DFT results

BiBaNa (space group P$\bar{6}$2m, hexagonal) | r²SCAN+rVV10 | volume of the unit cell 328.1 Å³ | number of formula units Z 3
SrC$_2$ (strontium carbide) (space group Pa$\bar{3}$, cubic) | DFT (r2SCAN) | volume of the unit cell (12 atoms) 234.6 Å³
GaIn$_4$As$_4$Sb (space group I$\bar{4}$m2, tetragonal) | DFT (r2SCAN) | volume of the unit cell (20 atoms) 571.3 Å³
La$_3$S$_4$ (space group R$\bar{3}$m, rhombohedral) | rVV10 | volume of the unit cell (hexagonal axes) 602.5 Å³ | number of atoms in the cell 21
Al$_2$Ho (space group Fd$\bar{3}$m, cubic) | DFT (PBEsol) (remark: not the ground state) | volume of the unit cell 468.3 Å³ | number of atoms in the cell 24 | volume per atom 19.51 Å³
Al2Se3 (space group Cc) | DFT (r2SCAN) | volume of the unit cell (20 atoms) 507.4 Å³
MnTa$_2$ (space group I4/mmm, tetragonal) | OFR2 | volume of the unit cell 91.56 Å³ | number of atoms in the cell 6
ZnCoAuHf (space group F$\bar{4}$3m, cubic) | DFT (PBEsol) (remark: not the ground state) | volume of the unit cell 244.9 Å³ | number of formula units Z 4
PtCuPd$_4$Fe$_2$ (space group Cmmm, orthorhombic) | EAM (force field) | volume of the unit cell 217.4 Å³ | number of formula units Z 2
MgY2HfO6 (space group R-3) | SevenNet-l3i5 (machine-learned potential) | volume of the unit cell (hexagonal axes, Z = 3) 388.7 Å³
VLi$_2$NaO$_4$ (space group Pmn2$_1$, orthorhombic) | PBE+U | volume of the unit cell (Z = 2) 195.0 Å³ | volume per atom 12.19 Å³
Zr$_4$C$_2$NO (space group Imma, orthorhombic) | SevenNet-l3i5 (machine-learned potential) | volume of the unit cell 408.9 Å³ | number of atoms in the cell 32
Ru$_2$VB (space group P2$_1$/m, monoclinic) | DFT (r2SCAN) | volume of the unit cell 902.4 Å³ | number of atoms in the cell 80 | volume per atom 11.28 Å³
In$_2$NSb (space group P3m1, trigonal) | DFT-LDA | volume of the unit cell (4 atoms) 93.45 Å³
Y$_2$KGe$_2$Te$_2$ (space group R$\bar{3}$m, rhombohedral) | r²SCAN+rVV10 | volume of the unit cell (hexagonal axes) 600.0 Å³ | number of formula units Z 3 | volume per atom 28.57 Å³
Mg$_5$N$_2$Te$_2$ (space group Pbam, orthorhombic) | r²SCAN+rVV10 | volume of the unit cell (Z = 2) 322.4 Å³ | volume per atom 17.91 Å³
HfZrO$_4$ (HZO) (space group P2$_1$/c, monoclinic) | DFT (PBEsol) | volume of the unit cell (12 atoms) 150.3 Å³
CeBaCs$_2$Se$_4$ (space group P2/m, monoclinic) | r²SCAN+rVV10 | volume of the unit cell 293.9 Å³ | number of formula units Z 1
GeO$_2$ (germanium dioxide) (space group I$\bar{4}$m2, tetragonal) | hybrid DFT (HSE06) | volume of the unit cell (Z = 8) 422.6 Å³
rutile chromium dioxide | PET-OMat-S (machine-learned potential) | volume of the unit cell (6 atoms) 59.92 Å³
HfZrV2Si4 (space group Pmmm) | DFT (PBEsol) | volume of the unit cell 119.4 Å³ | number of atoms in the cell 8 | volume per atom 14.93 Å³
V$_2$NaF$_6$ (space group P312, trigonal) | PBE+U | volume of the unit cell (Z = 1) 125.4 Å³
Ni$_4$GeSi$_3$ (space group Amm2, orthorhombic) | DFT (PBEsol) | volume of the unit cell 187.4 Å³ | number of atoms in the cell 16 | volume per atom 11.71 Å³
Ag$_3$Pt$_4$Mn$_2$Fe$_3$ (space group P2/m, monoclinic) | DFT (PBEsol) | volume of the unit cell (12 atoms) 172.2 Å³